Formula & Space group & Theory & Remark & Total magnetic moment per formula unit [μB] \\
\hline
Co$_{2}$VGe$_{2}$ & I4/mmm, No. 139 & GGA-PBEsol & another spin order may be lower & 0.72 \\
MnTe$_{2}$ & Pa$\bar{3}$, No. 205 & DFT-LDA & other calculations of this phase find no net moment & 1.05 \\
CuNiF$_{5}$ & P$\bar{1}$, No. 2 & r2SCAN+U & - & 2.00 \\
TlInCl$_{2}$ & R$\bar{3}$m, No. 166 & r2SCAN+rVV10 & - & 0.00 \\
TiTaFeCo & F$\bar{4}$3m, No. 216 & LDA (VWN) & another spin order may be lower & 1.21 \\
Ce2VWN6 & P21/c & r²SCAN & - & 0.00 \\
InGeS$_{3}$ & P$\bar{3}$1m, No. 162 & r²SCAN & - & 0.00 \\
Mg(IO$_{3}$)$_{2}$ & P3, No. 143 & r2SCAN+rVV10 & - & 0.00 \\
NiO & P6$_{3}$/mmc, No. 194 & r2SCAN+U & - & 0.00 \\
BiSe & C2/m, No. 12 & rev-vdW-DF2 & - & 0.00 \\
Mo$_{6}$Os & C2/m, No. 12 & r²SCAN & - & 0.00 \\
Y$_{2}$TiN$_{2}$ & Cm, No. 8 & r²SCAN & - & 0.00 \\
As$_{2}$PoTe$_{2}$ & P2$_{1}$/c, No. 14 & r2SCAN+rVV10 & - & 0.00 \\
MnPtAgGe & F$\bar{4}$3m, No. 216 & GGA-PBE & another spin order may be lower & 4.17 \\
Co$_{2}$ZnGa$_{2}$ & C2/m, No. 12 & r²SCAN & - & 0.00 \\
IrO(AsO$_{4}$) & P1, No. 1 & r2SCAN+rVV10 & - & 0.00 \\